tetragonal ordered HgSe0.5S0.5 in P-4m2 | PET-OMAD-S (machine-learned potential) | unit cell volume: 108.1 Å³ | number of atoms in the cell: 4
triclinic Ca4Pb4Mg4W3TeO24 in P1 | r²SCAN+rVV10 | volume of the unit cell (Z = 1): 483.6 Å³ | volume per atom: 12.09 Å³
HfNbC2 in Pmmn | PET-OMat-S (machine-learned potential) | unit cell volume: 95.46 Å³ | number of formula units Z: 2
trigonal NiIr2Si2 in P-3m1 | r2SCAN | unit cell volume: 66.98 Å³ | number of formula units Z: 1
CaLa2SnO6 in R3 | LDA | unit cell volume (hexagonal axes): 420.4 Å³ | number of atoms in the cell: 30
Li2La2Si2Ge in Cmc21 | PET-OMat-S (machine-learned potential) | cell volume (28 atoms): 596.1 Å³ | volume per atom: 21.29 Å³
monoclinic RePtS4 in P2/m | PBE+D3(BJ) | volume of the conventional unit cell: 104.6 Å³ | number of formula units Z: 1 | volume per atom: 17.43 Å³
tetragonal ScTi7Al24 in P4/mmm | r2SCAN | cell volume (Z = 1): 507.8 Å³ | volume per atom: 15.87 Å³
cubic NaBa4Sb3O12 in Im-3m | r²SCAN+D3 | conventional cell volume: 565.2 Å³ | number of atoms in the cell: 40
orthorhombic PtPdSi2 in Pmc2_1 | PET-OMat-S (machine-learned potential) | cell volume V: 121.7 Å³ | number of formula units Z: 2
C12H12CrO6 in R3 | r²SCAN+rVV10 | unit-cell volume (hexagonal axes): 883.5 Å³ | number of atoms in the cell: 93 | volume per atom: 9.500 Å³
tetragonal PbC3 in P-4m2 | PBE | unit cell volume: 49.17 Å³ | number of formula units Z: 1
Zr2Ni4ZnAl in P-3m1 | r²SCAN+rVV10 | unit-cell volume (Z = 1): 113.9 Å³
tetragonal Sc2ZrIn in P4/mmm | MS-B86bl | volume of the unit cell: 93.76 Å³ | number of atoms in the cell: 4
orthorhombic aluminum monoselenide (AlSe) in Cmcm | rev-vdW-DF2 | volume of the conventional unit cell: 402.6 Å³ | number of formula units Z: 8
Sr2Cu2CdO2Se2 in I4/mmm | r²SCAN+rVV10 | conventional cell volume (Z = 2): 321.8 Å³ | volume per atom: 17.88 Å³